Simulation summary

Task: estimate the r2SCAN result for amorphous Hf0.53Zr0.47O1.33N0.44 (remark: a learned potential made the glass).
Answer: static dielectric constant ε0 26.656

Q: What does r2SCAN give for amorphous C65B25N10 (density 3.268 g/cm³) (remark: a learned potential made the glass)?
A: The static dielectric constant ε0 is 10.9.

Q: What does r2SCAN give for amorphous TiO2-Ta2O5-Nb2O5-TeO2 (molar ratio 57.1:14.9:4.2:23.8) (remark: a learned potential made the glass)?
A: The static dielectric constant ε0 is 24.3.

Task: estimate the r2SCAN result for amorphous Si0.71N0.13H0.16 (density 2.346 g/cm³) (remark: a learned potential made the glass).
Answer: static dielectric constant ε0 13.534

Q: What does r2SCAN give for amorphous Ta2O5-ZrO2 (molar ratio 33.3:66.7) (remark: a learned potential made the glass)?
A: The static dielectric constant ε0 is 21.719.

Q: What does r2SCAN give for amorphous Hf31Y29Zr26Al14 oxide (remark: a learned potential made the glass)?
A: The static dielectric constant ε0 is 19.065.

Q: What does r2SCAN give for amorphous TiO2-ZnO (molar ratio 61:39) (remark: a learned potential made the glass)?
A: The static dielectric constant ε0 is 27.979.

Q: What does r2SCAN give for amorphous Si0.69Al0.13Mg0.1B0.08O1.61N0.12 (remark: a learned potential made the glass)?
A: The static dielectric constant ε0 is 5.006.